Formula & Symmetry & Method & Result \\
\hline
NaTa$_2$Te$_4$ & C2/m, monoclinic & r2SCAN+rVV10 & magnitude of the Ta quadrupole coupling constant 871 MHz; highest nuclear quadrupole resonance frequency of tantalum 179 MHz \\
La2RuRh4B4 & Fmmm & r2SCAN & magnitude of the Ru quadrupole coupling constant 86.8 MHz; highest nuclear quadrupole resonance frequency of ruthenium 23.1 MHz; principal EFG component V$_{zz}$ at the B site 0.65 ×10²¹ V/m²; EFG asymmetry parameter η at the B site 0.95; magnitude of the B quadrupole coupling constant 0.635 MHz; highest nuclear quadrupole resonance frequency of boron 0.363 MHz \\
K$_2$SrZrSe$_4$ & P2/m, monoclinic & r2SCAN+rVV10 & magnitude of the Zr quadrupole coupling constant 31.7 MHz; highest nuclear quadrupole resonance frequency of zirconium 9.38 MHz \\
Mg(ClO$_3$)$_2$·6H$_2$O & P2$_1$/c, monoclinic & r2SCAN+rVV10 & magnitude of the Cl quadrupole coupling constant 57.1 MHz; highest nuclear quadrupole resonance frequency of chlorine 28.6 MHz \\
CaCuCl$_4$ & P2$_1$/c, monoclinic & r2SCAN+U+rVV10 & magnitude of the Cu quadrupole coupling constant 75.8 MHz; highest nuclear quadrupole resonance frequency of copper 38.0 MHz \\
LaMnGa$_6$ & P4/mmm, tetragonal & r2SCAN & magnitude of the Mn quadrupole coupling constant 28.4 MHz; highest nuclear quadrupole resonance frequency of manganese 8.52 MHz \\
La$_2$ZnScSe$_5$ & Cmc2$_1$, orthorhombic & r2SCAN & magnitude of the Sc quadrupole coupling constant 2.43 MHz; highest nuclear quadrupole resonance frequency of scandium 0.465 MHz \\
Au$_8$In$_2$Al & Immm, orthorhombic & r2SCAN & magnitude of the Al quadrupole coupling constant 8.49 MHz; highest nuclear quadrupole resonance frequency of aluminum 2.31 MHz \\
ScCo$_3$GeC & P6/mmm, hexagonal & r2SCAN & magnitude of the Ge quadrupole coupling constant 63.5 MHz; highest nuclear quadrupole resonance frequency of germanium 10.6 MHz; principal EFG component V$_{zz}$ at the C site -0.12 ×10²¹ V/m²; EFG asymmetry parameter η at the C site 0.00 \\
NaCuGaF$_6$ & C2/c, monoclinic & r2SCAN+U & magnitude of the Cu quadrupole coupling constant 159 MHz; highest nuclear quadrupole resonance frequency of copper 79.6 MHz; principal EFG component V$_{zz}$ at the Ga site -2.29 ×10²¹ V/m²; EFG asymmetry parameter η at the Ga site 0.68; magnitude of the Ga quadrupole coupling constant 9.48 MHz; highest nuclear quadrupole resonance frequency of gallium 5.09 MHz \\
RbAu$_3$Ga$_2$ & Pnma, orthorhombic & r2SCAN & magnitude of the Ga quadrupole coupling constant 13.2 MHz; highest nuclear quadrupole resonance frequency of gallium 7.11 MHz \\
MnO$_2$ & R$\bar{3}$m, rhombohedral & r2SCAN+U+rVV10 & magnitude of the O quadrupole coupling constant 2.17 MHz; highest nuclear quadrupole resonance frequency of oxygen 0.650 MHz \\
KVSbI$_6$ & P312, trigonal & r2SCAN+U+rVV10 & magnitude of the V quadrupole coupling constant 0.126 MHz; highest nuclear quadrupole resonance frequency of vanadium 0.027 MHz; principal EFG component V$_{zz}$ at the Sb site 1.10 ×10²¹ V/m²; EFG asymmetry parameter η at the Sb site 0.14; magnitude of the Sb quadrupole coupling constant 14.5 MHz; highest nuclear quadrupole resonance frequency of antimony 4.32 MHz \\
NaAu$_2$Sb$_2$ & C2/m, monoclinic & r2SCAN+rVV10 & magnitude of the Sb quadrupole coupling constant 169 MHz; highest nuclear quadrupole resonance frequency of antimony 48.3 MHz \\
VMn$_5$Ga$_2$ & I4/mmm, tetragonal & r2SCAN & magnitude of the Ga quadrupole coupling constant 19.3 MHz; highest nuclear quadrupole resonance frequency of gallium 9.63 MHz \\
SrCa$_2$Cu$_6$ & P6/mmm, hexagonal & r2SCAN & magnitude of the Ca quadrupole coupling constant 1.32 MHz; highest nuclear quadrupole resonance frequency of calcium 0.284 MHz; principal EFG component V$_{zz}$ at the Cu site 3.94 ×10²¹ V/m²; EFG asymmetry parameter η at the Cu site 0.36; magnitude of the Cu quadrupole coupling constant 20.9 MHz; highest nuclear quadrupole resonance frequency of copper 10.7 MHz \\